| formula | symmetry | theory | result |
|---|---|---|---|
| rhombohedral Ag3P2Rb3 | No. 166 | r2SCAN+rVV10 | theoretical band gap Eg 1.59 eV |
| tetragonal BaBiSbZn | No. 139 | HSE06 | density of states N(E) averaged over approximately EF ± 0.2 eV 0.131 states/eV per atom |
| Eu5Sn3H | I4/mcm | r²SCAN | hydrogen electric field gradient (Vzz) 0.04 ×10²¹ V/m² |
| tetragonal AlBaGe2Mg | No. 119 | r²SCAN | bare conduction-electron plasma energy Ep 3.74 eV; lowest principal unscreened plasma frequency 2.97 eV; first (lowest) plasmon energy 12.29 eV; αs (opaque sample) 52 %; T_vis of a 10 nm film 23 %; width of the hyperbolic region 0.00 eV |